KH2PO3S (space group Cm) (at 300 K) was studied in r²SCAN, where its lattice thermal conductivity along the a axis equals 1.4 W/m·K, its lattice thermal conductivity along [010] equals 1.8 W/m·K and its κ_L along c equals 0.94 W/m·K.

Within r²SCAN, PdNi3Ti2HfAs4 (space group #6) (temperature: 600 K) (remark: metallic, and in good metals electrons carry most of the heat; the lattice part leaves out scattering by electrons, so may be too high) is found to have a lattice thermal conductivity along the a axis of 1.7 W/m·K, a lattice thermal conductivity along [010] of 2.6 W/m·K and a κ_L along c of 2.3 W/m·K.

FeMg7Si4O16 (space group #2) (temperature: 600 K) was studied in r²SCAN+U, where its lattice thermal conductivity along the a axis equals 5.4 W/m·K, its lattice thermal conductivity along [010] equals 4.8 W/m·K and its κ_L along c equals 2.5 W/m·K.

TiV3O8 (space group P1) (at 600 K) was studied in r²SCAN+U, where its lattice thermal conductivity along the a axis equals 4.7 W/m·K, its lattice thermal conductivity along [010] equals 3.7 W/m·K and its κ_L along c equals 3.9 W/m·K.

Within r²SCAN+U, Co2SrF6 (space group #162) (temperature: 300 K) is found to have a lattice thermal conductivity of 3.6 W/m·K, a κ_L (isotopically pure) of 3.6 W/m·K, a lattice thermal conductivity of a polycrystal with 100 nm grains of 2.8 W/m·K, a lattice heat diffusivity of 1.4 mm²/s, a volumetric heat capacity at constant volume of 2.53 MJ/(m³ K) and a heat-capacity-weighted anharmonic phonon linewidth as a percentage of frequency of 3.4.

Within r²SCAN, GaHg2AgS4 (space group #121) (temperature: 300 K) is found to have a lattice thermal conductivity of 0.38 W/m·K, a κ_L (isotopically pure) of 0.39 W/m·K, a lattice thermal conductivity of a polycrystal with 100 nm grains of 0.36 W/m·K, a lattice heat diffusivity of 0.24 mm²/s, a volumetric heat capacity at constant volume of 1.62 MJ/(m³ K) and a heat-capacity-weighted anharmonic phonon linewidth as a percentage of frequency of 8.0.

SnFeCo2O6 (space group #146) (temperature: 300 K) was studied in r²SCAN+U, where its lattice thermal conductivity equals 14 W/m·K, its κ_L (isotopically pure) equals 15 W/m·K, its lattice thermal conductivity of a polycrystal with 100 nm grains equals 7.3 W/m·K, its lattice heat diffusivity equals 4.8 mm²/s, its volumetric heat capacity at constant volume equals 3.02 MJ/(m³ K) and its heat-capacity-weighted anharmonic phonon linewidth as a percentage of frequency equals 1.3.

Within r²SCAN, Be2Ge2AsP3 (space group C2) (at 600 K) is found to have a lattice thermal conductivity of 23 W/m·K, a κ_L (isotopically pure) of 24 W/m·K, a lattice thermal conductivity of a polycrystal with 100 nm grains of 9.1 W/m·K, a lattice heat diffusivity of 11 mm²/s, a volumetric heat capacity at constant volume of 2.17 MJ/(m³ K) and a heat-capacity-weighted anharmonic phonon linewidth as a percentage of frequency of 0.71.

Within r²SCAN, In6Sr2BaO12 (space group #174) (temperature: 300 K) is found to have a lattice thermal conductivity along the a axis of 3.4 W/m·K, a lattice thermal conductivity along [010] of 3.4 W/m·K and a κ_L along c of 7.7 W/m·K.

Fe4Sr2Ba2O11 (space group #65) (temperature: 300 K) was studied in r²SCAN+U (remark: metallic, and in good metals electrons carry most of the heat; the lattice part leaves out scattering by electrons, so may be too high), where its lattice thermal conductivity equals 3.8 W/m·K, its κ_L (isotopically pure) equals 3.8 W/m·K, its lattice thermal conductivity of a polycrystal with 100 nm grains equals 2.8 W/m·K, its lattice heat diffusivity equals 1.4 mm²/s, its volumetric heat capacity at constant volume equals 2.73 MJ/(m³ K) and its heat-capacity-weighted anharmonic phonon linewidth as a percentage of frequency equals 3.1.

Within r²SCAN+rVV10, RbLiLa2Se4 (space group Cmcm) (at 600 K) is found to have a lattice thermal conductivity of 0.90 W/m·K, a κ_L (isotopically pure) of 0.91 W/m·K, a lattice thermal conductivity of a polycrystal with 100 nm grains of 0.77 W/m·K, a lattice heat diffusivity of 0.66 mm²/s, a volumetric heat capacity at constant volume of 1.36 MJ/(m³ K) and a heat-capacity-weighted anharmonic phonon linewidth as a percentage of frequency of 5.1.

Within r²SCAN, Ho2O6S (space group #15) (temperature: 300 K) is found to have a lattice thermal conductivity along the a axis of 2.5 W/m·K, a lattice thermal conductivity along [010] of 5.2 W/m·K and a κ_L along c of 4.6 W/m·K.

IrZnAsO6 (space group #163) (temperature: 600 K) was studied in r²SCAN, where its lattice thermal conductivity equals 3.4 W/m·K, its κ_L (isotopically pure) equals 3.4 W/m·K, its lattice thermal conductivity of a polycrystal with 100 nm grains equals 2.8 W/m·K, its lattice heat diffusivity equals 0.94 mm²/s, its volumetric heat capacity at constant volume equals 3.62 MJ/(m³ K) and its heat-capacity-weighted anharmonic phonon linewidth as a percentage of frequency equals 4.5.

Within r²SCAN, NaNd2OsO6 (space group P21/c) (at 300 K) is found to have a lattice thermal conductivity along the a axis of 3.1 W/m·K, a lattice thermal conductivity along [010] of 3.5 W/m·K and a κ_L along c of 2.7 W/m·K.

CdSeO3 (space group Pnma) (at 300 K) was studied in r²SCAN, where its lattice thermal conductivity equals 3.8 W/m·K, its κ_L (isotopically pure) equals 3.9 W/m·K, its lattice thermal conductivity of a polycrystal with 100 nm grains equals 2.9 W/m·K, its lattice heat diffusivity equals 1.6 mm²/s, its volumetric heat capacity at constant volume equals 2.41 MJ/(m³ K) and its heat-capacity-weighted anharmonic phonon linewidth as a percentage of frequency equals 3.3.

Within r²SCAN, EuHBr (space group P4/nmm) (at 300 K) is found to have a lattice thermal conductivity along the a axis of 3.6 W/m·K, a lattice thermal conductivity along [010] of 3.6 W/m·K and a κ_L along c of 1.7 W/m·K.